First-principles data

SrCu(SeO3)2 in C2/c was studied in r2SCAN, where its hull distance equals 0.0 meV atom⁻¹, its cohesive energy (E_coh) equals 4.22 eV/atom and its crystallographic density D_x equals 4.39 g/cc.